Calculated properties

According to rev-vdW-DF2, rhombohedral Na₂TeI₆ in R-3, #148 has a cell volume V (hexagonal axes, Z = 3) of 1035 Å³ and a volume per atom of 38.35 Å³.
At the PBE level, trigonal In₃Al₂GaO₉ in P-3m1, #164 shows a volume of the unit cell of 162.3 Å³, a number of formula units Z of 1 and a volume per atom of 10.82 Å³.
According to HSE06, AgCu3Bi3 in I4mm has a volume of the unit cell of 298.3 Å³ and a number of formula units Z of 2.
According to HSE06, wurtzite CdS in P6₃mc, #186 has a unit cell volume (4 atoms) of 102.2 Å³.
At the PET-OMat-S (machine-learned potential) level, hexagonal ReNi₇ in P-6m2, #187 shows a cell volume of 89.99 Å³ and a number of atoms in the cell of 8.
According to r²SCAN, TiRe4N3 in P63/mmc has a unit cell volume (Z = 2) of 175.0 Å³.
At the r²SCAN level, cubic Y₄Ir₃ in I-43d, #220 shows a conventional cell volume of 627.5 Å³, a number of formula units Z of 4 and a volume per atom of 22.41 Å³.
According to SevenNet-0 (machine-learned potential), InAlAsSb in Pm has a unit cell volume of 237.6 Å³, a number of formula units Z of 2 and a volume per atom of 29.70 Å³.
At the PBEsol level, L12 HfIr₃ shows a unit-cell volume of 60.27 Å³ and a number of formula units Z of 1.
According to PBEsol, tetragonal SnTe₃ in P4/mmm, #123 has a volume of the unit cell of 124.9 Å³ and a number of formula units Z of 1.
At the PBEsol level, Li2ErCuBr6 in C2 shows a volume of the unit cell of 520.2 Å³ and a number of formula units Z of 2.
According to PBEsol, tetragonal SnGe₉ in I-4m2, #119 has a cell volume of 478.6 Å³ and a number of atoms in the cell of 20.